Computed values

SrCuP [P63/mmc, hexagonal]; r2SCAN meta-GGA; energy of formation: -1.0 eV per atom
Co3Ni [P63/mmc, hexagonal]; r2SCAN meta-GGA; density: 9.23 g/cm³; cohesive energy: 4.70 eV/atom; states at Fermi level: 0.50 per eV per atom
Na3YbBr6 [C2, monoclinic]; r2SCAN+rVV10 shifted to the HSE06 gap; calculated onset above band gap: 0.02 eV; onset of direct absorption at 10 per μm: 2.75 eV; direct absorption at 589 nm: 0.00 per μm; efficiency of an ideal solar cell 0.5 μm thick by direct absorption: 9.3 %
CaMg2N2 [P-3m1], (10-11) surface, ending in Mg over N, from the bulk band edges; HSE06 hybrid DFT; surface ionization energy: 3.5 eV
Zn2Ti2O5 [C2/m, monoclinic]; PET-MAD, harmonic, on a structure that the potential relaxed and DFT didn't; lowest optical phonon at Γ (negative if imaginary) by a learned potential: 22 cm⁻¹; highest phonon at Γ without the LO shift by a learned potential: 774 cm⁻¹; lowest phonon among the waves that double the cell (negative if imaginary) by a learned potential: -25 cm⁻¹; most imaginary phonon (negative, or 0 if there is none) by a learned potential: -25 cm⁻¹; top of the phonon spectrum by a learned potential: 858 cm⁻¹
WIrB4 [P-6m2, hexagonal]; r2SCAN meta-GGA; unscreened plasma energy of free electrons: 4.82 eV; least unscreened plasma energy over polarisations: 3.61 eV; sunlight absorbed by an opaque piece: 52 %; daylight through a 10 nm film: 30 %; width of hyperbolic range: 0.00 eV; mean interband ε2 from 800 to 2500 nm: 25
NbNi2Al [P63/mmc, hexagonal]; HSE06 hybrid DFT; density of states within about 0.2 eV of the Fermi level: 0.400 states/eV per atom
Rh2NiAl [Fm-3m, cubic], substitutional Pt impurity at the Ni site, 1 of 8 replaced; PBEsol+DMFT; largest lasting moment of a d shell in the paramagnet: 0.573 μB; largest instantaneous moment of a d shell: 1.184 μB
Fe3Al2Si [P-3m1, trigonal]; r2SCAN meta-GGA; interband ε2 (0.5 eV): 51; interband ε2 (0.75 eV): 32; interband ε2 (1 eV): 20; interband ε2 (1.25 eV): 18; interband ε2 (1.5 eV): 17; interband ε2 (2 eV): 16
BaCa5Au6 [P2/m, monoclinic]; r2SCAN meta-GGA; nearest neighbours (Ca–Au): 3.04 Å; nearest neighbours (Ba–Au): 3.29 Å
AuAg2In [I4/mmm], Ni substituting for Ag, 1 in 18; r2SCAN meta-GGA; lattice constant a: 4.112 Å; lattice constant c: 8.575 Å; mean distance from the doped site to its 12 nearest neighbours: 2.885 Å; change in volume per atom: -1.168 %
rock-salt europium sulfide(100), EuS-terminated, with EuS beneath; r2SCAN+rVV10; surface energy: 0.7 J/m²
TaRuRhCu [F-43m, cubic]; r2SCAN meta-GGA; wavelength (dip in reflectance): 620 nm; reflectance (dip in reflectance): 50 %
Na3PuO4 [Cmmm, orthorhombic]; r2SCAN meta-GGA; energy above hull: 8 meV/atom; cohesive energy: 4.64 eV/atom; density: 5.88 g/cm³; formation energy with spin-orbit coupling: -2.451 eV/atom
ZrPd3Au2 [Cmmm, orthorhombic], -2% equibiaxial strain in (001); HSE06 hybrid DFT; lowest optical phonon at the zone centre (negative if imaginary): 82.98 cm⁻¹
Zr3Pd4Bi4 [I-42m], electrons; HSE06 with spin–orbit coupling; Seebeck coefficient at 300 K (doping 1e+18 per cm³): -352 μV/K; Seebeck coefficient at 300 K (doping 1e+19 per cm³): -165 μV/K; Seebeck coefficient at 300 K (doping 1e+20 per cm³): -70 μV/K; Seebeck coefficient at 300 K (doping 1e+21 per cm³): -50 μV/K
La2Ni3CuSn4 [P-4m2]; r2SCAN meta-GGA; resistivity times mean free path along worst axis: 19.4 ×10⁻¹⁶ Ω m²
LaMg2Ni2(100) [C2/m, monoclinic], terminated by half a plane of La, with Mg beneath; r2SCAN meta-GGA; surface energy: 1.0 J/m²
K2NiSnO4 [C2, monoclinic]; r2SCAN+U; volume: 16 Å³ per atom
Ti2VO5 [Cmcm, orthorhombic]; r2SCAN+U; largest atomic moment: 1.80 μB; magnetisation: 0.38 T; size of the spin polarisation at Fermi level: 100 %; lead of parallel spins over the best other order: 26 meV per magnetic atom
Rb2YbCdAs2 [P-4m2, tetragonal]; r2SCAN+rVV10; bulk modulus: 28 GPa
Cs2PuO2(OH)2 [P-1, triclinic]; r2SCAN meta-GGA; net moment: 0.4 μB per atom
Ca2ErUO6 [R3, rhombohedral]; r2SCAN+U shifted to the HSE06 gap; refractive index at long wavelengths: 1.93; electronic permittivity: 3.72; refractive index at 589 nm: 1.96; birefringence at long wavelengths: 0.016; birefringence at 589 nm: 0.016; Abbe number: 37
AgCuHgSnS4 [I-4, tetragonal]; HSE06 with spin–orbit coupling; undoped conductivity over relaxation time (600 K): 0.0044 ×10¹⁸ per Ω m s; undoped conductivity over relaxation time (900 K): 0.086 ×10¹⁸ per Ω m s
Ge4NbN7 [F-43m, cubic]; r2SCAN meta-GGA; shear modulus: 101 GPa; Young's modulus: 260 GPa
FeCoPd4 [P4/mmm, tetragonal]; r2SCAN meta-GGA; energy of formation: -0.1 eV per atom
Ti3WRh2 [P4/mmm]; r2SCAN meta-GGA; bulk modulus: 204 GPa
Ca3Al2O6 (tricalcium aluminate) [I4/mmm, tetragonal], substitutional N impurity at the O site, 4e site, x = 0, y = 0, z = 0.3, in the growth limit that most favours the defect; r2SCAN with HSE06 band edges; formation energy with Fermi level in mid gap: 1.76 eV
Ta4Co5Sb5 [I-4]; r2SCAN meta-GGA; bulk over shear modulus: 1.81; longitudinal sound speed: 5.11 km/s; transverse sound speed: 2.88 km/s; mean sound speed: 3.21 km/s; Debye temperature: 363 K; minimum lattice thermal conductivity: 0.88 W/(m K)
TiNb2Te4 [C2/m, monoclinic]; r2SCAN meta-GGA; field gradient Vzz (Ti): -2.87 ×10²¹ V/m²; field gradient's asymmetry (Ti): 0.32; quadrupole coupling size (Ti): 17.1 MHz; highest NQR line (Ti): 3.63 MHz; field gradient Vzz (Nb): -2.85 ×10²¹ V/m²; field gradient's asymmetry (Nb): 0.38
TiO2 (titanium dioxide) [Pnma, orthorhombic]; r2SCAN meta-GGA; energy above hull: 88 meV/atom; cohesive energy: 6.69 eV/atom; density: 3.86 g/cm³ [experimental value: TiO2 (phase not stated): cohesive energy = 436 kcal/mol (298 K); TiO2 (rutile, P42/mnm): density = 4.2 g/cm³ (specific gravity)]
Y6Ga2Al [P-62m, hexagonal]; r2SCAN meta-GGA; nearest neighbours (Y–Ga): 3.00 Å; nearest neighbours (Y–Al): 3.04 Å